DFT results

Bi$_4$FLa$_4$O$_3$S$_8$ (space group I-42m) was studied in r2SCAN+rVV10, where its unsigned quadrupole coupling constant (QCC) of Bi equals 206 MHz, its highest Bi NQR frequency equals 34.3 MHz, its principal EFG component V$_{zz}$ at the F site equals 0.32 ×10²¹ V/m² and its η$_Q$(F) equals 0.00.
Within r2SCAN+rVV10, a randomly mixed alloy of Ge$_{0.875}$Cd$_{0.125}$Se (space group Pnma) (remark: The cell didn't keep the structure that is given, since its atoms moved up to 1.0 Å from their sites, the atoms of one kind of site moved 0.71 Å together and it was strained by 10%, so its values are those of a distorted form) is found to have a ΔH$_f$ of -0.24 eV atom⁻¹.
FrK$_2$O$_4$V (space group I-42m) was studied in r2SCAN+U, where its principal EFG component V$_{zz}$ at the V site equals 0.41 ×10²¹ V/m², its η$_Q$(V) equals 0.00, its unsigned quadrupole coupling constant (QCC) of V equals 0.511 MHz, its highest V NQR frequency equals 0.109 MHz, its principal EFG component V$_{zz}$ at the O site equals 1.50 ×10²¹ V/m² and its η$_Q$(O) equals 0.84.
Within r2SCAN, Nb$_4$Ta$_3$W$_4$ (space group C2/m) is found to have an interband contribution to ε$_2$ at 3 eV of 20 and an interband contribution to ε$_2$ at 5 eV of 21.
Within rVV10, Mo$_3$SSe$_7$Sn (space group P3m1) is found to have a mean atomic volume of 22.2 Å3/atom.
In$_3$MgZr$_5$ (space group P6$_3$/mcm) was studied in r2SCAN, where its unscreened Drude ħω_p equals 3.16 eV, its minimum unscreened ħω_p over polarizations equals 2.00 eV, its lowest plasmon energy equals 14.32 eV, its solar-weighted absorptance of an optically thick sample equals 46 %, its visible transmittance T$_{vis}$ at a film thickness of 10 nm equals 23 % and its spectral extent of optical hyperbolicity equals 0.00 eV.
Within r2SCAN, Al$_7$AuCa$_2$ (space group P-4m2) is found to have a R at λ = 450 nm of 66 %, a R at λ = 550 nm of 62 %, a R at λ = 633 nm of 59 % and a R at λ = 650 nm of 58 %.
The 237Np Mössbauer effect in F$_8$Li$_2$NpPu (space group I-4) was studied in r2SCAN, where its δ$_{IS}$ (Np, rel. to NpAl$_2$) equals 37 mm/s.